First-principles data

[SG4] Sr3AsBr3 [#221]: cell volume (Z = 1) = 237.8 Å³